Simulation summary

Formula  Space group  Functional  Cell volume [Å³]  Number of atoms in the cell
cubic In4Bi3P  P-43m, cubic  PET-OMAD-S (machine-learned potential)  275.0  8